We ran r²SCAN+rVV10 on K3RhCl6 (P2_1/c) and found that its conduction-band effective mass is 2.50 mₑ.
We ran v2-sregTM on LiYS2 (P3m1) (remark: doubtful) and found that its conduction-band effective mass is 0.90 mₑ.
When LiGa(SeO3)2 (I-42d) is calculated with r2SCAN, the conduction-band effective mass is 3.50 mₑ.
We ran r2SCAN on Ga4Al3N3As4 (Imm2) and found that its conduction-band effective mass is 0.09 mₑ.
We ran r²SCAN+U on Ca2NiRhO6 (C2/m) and found that its conduction-band effective mass is 2.00 mₑ.
We ran PBEsol on BaHCl2 (P2/m) (remark: doubtful) and found that its conduction-band effective mass is 0.64 mₑ.
We ran r2SCAN on Rb4BaSi3O9 (Ama2) and found that its conduction-band effective mass is 0.45 mₑ.
We ran r²SCAN+U on KCe2NbO6 (C2/m) and found that its conduction-band effective mass is 4.60 mₑ.
We ran TASK on Sc3InYN5 (Imm2) and found that its conduction-band effective mass is 0.37 mₑ.
We ran LDA on ordered Mg0.5Hg0.5S (R-3m) and found that its conduction-band effective mass is 0.38 mₑ.
When Ce2AcUO8 (Pmmm) is calculated with r²SCAN+U, the conduction-band effective mass is 10.00 mₑ.
We ran LDA on CaH4O2Br2 (C2/m) and found that its conduction-band effective mass is 0.41 mₑ.
We ran PBEsol on LuZnAsO (P4/nmm) and found that its conduction-band effective mass is 0.26 mₑ.
We ran r2SCAN on Ca6SSe3Te2 (C2/m) (remark: doubtful) and found that its conduction-band effective mass is 0.39 mₑ.
When CsIrS2 (R3m) is calculated with PBEsol+SOC, the conduction-band effective mass is 0.47 mₑ.
We ran r2SCAN on Li3PdF6 (R-3) and found that its conduction-band effective mass is 11.00 mₑ.
When Rb(H2)(SeH) (Pmc21) is calculated with r²SCAN+rVV10, the conduction-band effective mass is 1.20 mₑ.
We ran MS1 on MgZnGeO4 (Cmc2_1) and found that its conduction-band effective mass is 0.27 mₑ.
We ran r2SCAN on Cs2CePd3F12 (R-3m) and found that its conduction-band effective mass is 28.00 mₑ.
We ran r²SCAN+rVV10 on CsPuBr5 (P-1) and found that its conduction-band effective mass is 22.00 mₑ.
When KHg2RuBr8 (P-1) is calculated with r²SCAN+rVV10, the conduction-band effective mass is 6.40 mₑ.
We ran HSE06 on Ba2ScBiO6 (Fm-3m) (remark: doubtful) and found that its conduction-band effective mass is 0.53 mₑ.
When FeTiF6 (P-1) is calculated with r²SCAN+U, the conduction-band effective mass is 33.00 mₑ.
We ran LDA on C2Cl16Si6 (P-1) (at 4.5 GPa) and found that its conduction-band effective mass is 0.96 mₑ.